First-principles data

Co₈Pd (I4/mmm, no. 139), In in dilute solid solution / r2SCAN meta-GGA / dilute heat of solution of In 0.61 eV / indium solution energy E_sol at saturation 2.53 eV / change in supercell volume due to one In atom 3.0 Å³